Calculated properties

According to PET-MAD-S 1.6 (machine-learned potential), L12 PdCu3 has a volume of the unit cell of 49.45 Å³ and a number of atoms in the cell of 4.
At the r²SCAN level, Sc3Ir2 [P-3m1] shows a unit cell volume of 97.35 Å³, a number of formula units Z of 1 and a volume per atom of 19.47 Å³.
According to GGA-PBE, BaNi2S2 [I4/mmm] has a volume of the conventional unit cell (10 atoms) of 180.9 Å³ and a volume per atom of 18.09 Å³.
According to LDA, AlGa4N3O3 [Pmm2] has a unit cell volume of 129.8 Å³, a number of atoms in the cell of 11 and a volume per atom of 11.80 Å³.